Calculated properties

Ru2ZrAl (P4/mmm) was studied in DFT (r2SCAN), where its imaginary part of the interband dielectric function at 0.5 eV equals 30, its imaginary part of the interband dielectric function at 0.75 eV equals 16, its imaginary part of the interband dielectric function at 1 eV equals 11, its imaginary part of the interband dielectric function at 1.25 eV equals 8.3, its imaginary part of the interband dielectric function at 1.5 eV equals 9.6 and its imaginary part of the interband dielectric function at 2 eV equals 16.
Within hybrid DFT (HSE06), 27H-SiC is found to have a theoretical band gap Eg of 2.86 eV. As measured, SiC (hexagonal, P63mc) has a band gap of 2.86 eV (single crystal).